Ta3AlC2 (0001) on La2SiO5 (010); r2SCAN+rVV10; minimum atom–atom distance between film and substrate: 2.09 Å; interface dipole barrier: 2.35 eV
CsSbF4 (C2); HSE06 hybrid DFT; me*: 1.23 mₑ
TaPtTe3 (P2_1/m); r2SCAN+rVV10; ΔEf: -0.38 eV atom⁻¹
Zr6Ru7Ga16 (Fm-3m); r2SCAN meta-GGA (remark: metallic, and in good metals electrons carry most of the heat); B/G: 2.36; longitudinal sound velocity vL: 5.29 km/s; transverse acoustic velocity: 2.75 km/s; Debye-averaged speed of sound: 3.08 km/s; Debye temperature θD: 363 K; minimum lattice thermal conductivity κ_min: 0.94 W/mK
SrCu(CO3)2 (P-1); r2SCAN meta-GGA; formation energy relative to the convex hull: 18 meV per atom; cohesive energy: 5.59 eV atom⁻¹; D_calc: 3.80 g cm⁻³
ordered Hf2In2.5Al0.5 (P4/m); r2SCAN meta-GGA; imaginary dielectric function ε2 (interband only) at 0.5 eV: 58; imaginary dielectric function ε2 (interband only) at 0.75 eV: 34; imaginary dielectric function ε2 (interband only) at 1 eV: 28; imaginary dielectric function ε2 (interband only) at 1.25 eV: 25; imaginary dielectric function ε2 (interband only) at 1.5 eV: 23; imaginary dielectric function ε2 (interband only) at 2 eV: 21
ordered Mg0.5Zn0.25Cd0.25Se (Cm), +3% biaxial (010) strain at constant perpendicular cell length; DFT (PBEsol); softest optical mode frequency at q = 0 (negative if unstable): 47.20 1/cm
Au (111) on ZnCN2 (110); r2SCAN+rVV10 (remark: this method failed a lab check: work of separation); interface separation energy: 0.69 J/m^2
Ba2Au2Zn3 (C2/m); r2SCAN meta-GGA; G: 16.9 GPa; E-modulus: 45.7 GPa; Poisson ratio (ν): 0.35; D_calc: 8.22 g cm⁻³; K: 49.6 GPa; AU: 0.67
rhombohedral Al2O3 (01-12) with a ZnSb2O6 (101) overlayer; r2SCAN+rVV10 with HSE06 band edges; Ev(film) - Ev(substrate): 0.20 eV; Ec(film) - Ec(substrate): -5.19 eV
La6C2O2N (C2/m); r2SCAN meta-GGA; elastic stiffness constant C46: 1.5 GPa
C8H15NO6 (P1); r2SCAN+rVV10; first-neighbor distance r(H–O): 1.01 Å; first-neighbor distance r(H–N): 1.03 Å; first-neighbor distance r(C–H): 1.09 Å; first-neighbor distance r(C–O): 1.22 Å
CaFe2O4 (Cmcm); r2SCAN meta-GGA (remark: without scattering by spins); κph,a (300 K, r2SCAN BTE): 4.60 W/mK; κ_lat,b (300 K, BTE, r2SCAN): 4.00 W/mK; κL,c(300 K) from DFT (r2SCAN) + phonon BTE: 4.16 W/mK; r2SCAN-BTE orientationally averaged lattice thermal conductivity at 300 K in the isotopically pure limit: 4.26 W/mK; LTC in the direction of easiest heat flow at 300 K from the phonon Boltzmann equation at the r2SCAN level: 4.60 W/mK
Au2InBi (R-3m); r2SCAN meta-GGA; 5d orbital population per Au atom (occupied states): 9.6; occupied Au 5d band centre relative to EF: -4.65 eV; 5s orbital population per In atom (occupied states): 1.5; occupied In 5s band centre relative to EF: -5.23 eV; 5p orbital population per In atom (occupied states): 1.9; occupied In 5p band centre relative to EF: -3.55 eV
CaLu2Ru (P4/mmm); PET-OMat-S (machine-learned potential) (remark: without LO-TO splitting); highest-frequency Γ mode without LO–TO splitting: 167 1/cm
K4CdV5O15Cl (P4); r2SCAN meta-GGA; hole eff. mass (ab plane): 9.7 mₑ; hole effective mass along the c axis: 2.5 mₑ
Ga2SiS (I-42d), Si_i defect; r2SCAN with HSE06 band edges; emission FWHM at 300 K for electron capture in charge state +1: 0.20 eV
Pt3Pd4Au (C2/m), neutral Pt vacancy (next to 8 Pd and 4 Pt), 32-atom cell; HSE06 hybrid DFT; average DOS within approximately ±0.4 eV of the Fermi level: 1.050 states/eV per atom
LiPaBr6 (C2/m); r2SCAN+rVV10; first-neighbor distance r(Pa–Br): 2.69 Å; first-neighbor distance r(Li–Br): 2.70 Å
KSrAsO4·8H2O (I4_1md); r2SCAN meta-GGA; maximum thickness-shear-mode (TSM) coupling coefficient k²: 0.0 %; maximum e31,f: 0.02 C m⁻²; maximum harvesting FOM (e31,f)²/(ε_0ε_r): 0.01 GPa
Zr4Co3Ge (Pm); r2SCAN meta-GGA; zirconium 4d density of states at the Fermi energy per eV per zirconium atom: 0.56; cobalt 3d density of states at the Fermi energy per eV per cobalt atom: 0.47; germanium 4s density of states at the Fermi energy per eV per germanium atom: 0.020; germanium 4p density of states at the Fermi energy per eV per germanium atom: 0.27
BiMg2O2(PO4) (Cmcm), (221)-oriented surface, O termination above O; r2SCAN meta-GGA; vertical relaxation of surface oxygen (negative towards the centre of the slab): -0.45 Å
CsKPdCl6 (P312); r2SCAN+rVV10; first-neighbor distance r(Pd–Cl): 2.33 Å; first-neighbor distance r(K–Cl): 3.08 Å; first-neighbor distance r(Cs–Cl): 3.40 Å
BaGdFe2O5 (Pmma); r2SCAN+U; mean Bader atomic volume of barium: 22.2 Å³; mean Bader atomic volume of gadolinium: 13.9 Å³; mean Bader atomic volume of iron: 9.3 Å³; mean Bader atomic volume of oxygen: 12.9 Å³